Calculated properties

Formula; Symmetry; Functional; Result
orthorhombic CoAg3Cu4; Pmm2; DFT-PBEsol; "conventional cell volume 106.4 Å³; number of formula units Z 1; volume per atom 13.30 Å³"
orthorhombic GaSeF; Pnnm; r2SCAN+rVV10; "volume of the unit cell (Z = 4) 229.6 Å³; volume per atom 19.13 Å³"
triclinic TiNb2O5; P-1; r2SCAN+U; cell volume V (Z = 4) 397.4 Å³
orthorhombic Co2ZnPb; Immm; DFT (r2SCAN); unit cell volume (8 atoms) 112.8 Å³
hexagonal HfSi2; P6_222; r2SCAN+D3(BJ)-ATM; "unit cell volume (Z = 3) 142.5 Å³; volume per atom 15.84 Å³"
orthorhombic Cd2ZnTe2Se; Cmc2_1; r2SCAN+rVV10; "unit cell volume 721.9 Å³; number of formula units Z 4"
CsCl-type FeRh; -; vdW-DF-cx; "conventional cell volume 26.43 Å³; number of atoms in the cell 2"
Ga4TeSe3; Pm; r2SCAN+D3(BJ); "unit cell volume 208.1 Å³; number of atoms in the cell 8"
InGa6PN3Sb3; Cm; DFT (r2SCAN); "unit cell volume 533.8 Å³; number of atoms in the cell 28"
Ge7Si; Amm2; GFN1-xTB (tight binding); "unit cell volume 384.8 Å³; number of formula units Z 2; volume per atom 24.05 Å³"
trigonal SnGe7C4; P3m1; PET-MAD-S 1.6 (machine-learned potential); "volume of the conventional unit cell 190.5 Å³; number of formula units Z 1"
tetragonal Pb4CdS5; I4; MACE-MPA-0 (machine-learned potential); "cell volume V 523.7 Å³; number of formula units Z 2"
hexagonal CuSe2; P6_3/mmc; BLYP; unit cell volume (Z = 2) 138.4 Å³
FeB2; Pmmn; DFT-PBEsol; cell volume (6 atoms) 45.27 Å³
Nb2AlC; R-3m; DFT (r2SCAN); "unit cell volume (hexagonal axes, Z = 3) 177.8 Å³; volume per atom 14.82 Å³"
tetragonal InGaAl2N4; P-42m; DFT-PBEsol; "unit cell volume 94.60 Å³; number of formula units Z 1; volume per atom 11.83 Å³"
trigonal SiGe; P3m1; SCAN; "unit cell volume 170.5 Å³; number of atoms in the cell 8"
hexagonal ZrNbN2; P-6m2; DFT-PBEsol; "cell volume V 44.20 Å³; number of atoms in the cell 4"
Ca6BiO8; Fm-3m; DFT (r2SCAN); "cell volume V 892.2 Å³; number of formula units Z 4"
RbCuCl3; C2/c; r2SCAN+rVV10; volume of the unit cell (Z = 8) 988.4 Å³
rhombohedral Li3LaCrN3; R-3; DFT (r2SCAN); volume of the conventional unit cell (hexagonal axes, 48 atoms) 538.1 Å³
L12 MnPt3; Pm-3m; DFT (LDA); "conventional cell volume 56.55 Å³; number of atoms in the cell 4"
tetragonal UAg2Si2; P4/nmm; PET-OMat-S (machine-learned potential); "volume of the unit cell 190.2 Å³; number of atoms in the cell 10"
tetragonal CaLaCu2O4; I-42m; DFT-PBE; "unit cell volume 208.6 Å³; number of atoms in the cell 16"